## tetragonal ZnGa$_2$Bi$_2$ [P4/mbm]
r2SCAN meta-GGA results
permittivity at 633 nm (ε1): -33
permittivity at 633 nm (ε2): 17